Crystal & Space group & Method & Remark & Result \\
\hline
ZrNbMn4 & P-3m1 & r2SCAN meta-GGA & doubtful; another spin order may be lower & net magnetic moment 4.29 μB/formula unit \\
Ta2NiB2 & P4/mbm, No. 127 & r2SCAN meta-GGA & - & net magnetic moment 0.00 μB per formula unit \\
Tl2WF7 & Cc, No. 9 & r2SCAN+U & - & magnetic moment per formula unit 1.0 μB \\
Tl2Pb2Si2O7 & P-3m1, No. 164 & r2SCAN+rVV10 & - & magnetic moment 0.00 μB/formula unit \\
KCuTiSe3 & Cmcm, No. 63 & r2SCAN meta-GGA & - & total magnetic moment per formula unit 0.00 μB \\
YbAu & Pnma, No. 62 & r2SCAN meta-GGA & - & total magnetic moment 0.00 μB per formula unit \\
Cd3Ga2S6 & Fdd2, No. 43 & r2SCAN meta-GGA & - & net moment 0.00 μB/formula unit \\
PdCd8Sn7Sb8As8 & P1 & r2SCAN+rVV10 & - & magnetic moment 0.00 μB/formula unit \\
TiNiSi-type YPdAl & - & r2SCAN meta-GGA & - & total spin moment 0.00 μB/formula unit \\
CaRuSb2Te6 & Pmn2_1, No. 31 & r2SCAN meta-GGA & - & total spin moment 0.00 μB/formula unit \\
PtIn16Nb15O48 & R3, No. 146 & r2SCAN+rVV10 & - & total magnetic moment per formula unit 0.00 μB \\
CoNi2Pd & P4/mmm, No. 123 & PBEsol+SOC & - & net moment per formula unit 3.27 μB \\
Rb2PuBr6 & P4/mnc, No. 128 & r2SCAN+rVV10 & - & magnetic moment 4.00 μB per formula unit \\
Ba2LuBO2N2 & C2/m, No. 12 & HSEsol & - & total magnetic moment 0.00 μB per formula unit \\
BaSrZrTi2O8 & C2 & r2SCAN meta-GGA & - & total magnetic moment per formula unit 0.00 μB \\
Hg2Nb2O6Se & C2, No. 5 & r2SCAN meta-GGA & - & net moment 0.00 μB/formula unit \\